Q: What does HSE06 hybrid DFT give for Cu2OsBr6 (space group R-3)?
A: The calculated E_gap is 0.9 eV.

Q: What does HSE06 hybrid DFT give for Na3La2NpS6 (space group C2/m)?
A: The calculated E_gap is 2.1 eV.

Q: What does r2SCAN+D3(BJ) give for hcp Ar?
A: The calculated E_gap is 9.6 eV.
Measurements on Ar (solid) find a band gap of 14.2 eV (ionization to conduction band bottom).

Q: What does DFT (PBEsol) give for KLaHf2O6 (space group P4/mmm)?
A: The calculated E_gap is 3.5 eV.

Task: estimate the r2SCAN+U+rVV10 result for KMoCl5 (space group C2/c).
Answer: calculated E_gap 1.3 eV

Task: estimate the r2SCAN meta-GGA result for Ti2Mn2CoRhSi2 (space group P-4m2).
Answer: calculated E_gap 0.3 eV

Task: estimate the HSE06 hybrid DFT result for Cu2TiSe3 (space group Cm).
Answer: calculated E_gap 1.2 eV

Task: estimate the HSE06 hybrid DFT result for BaZr2Se4 (space group Cmcm).
Answer: calculated E_gap 0.0 eV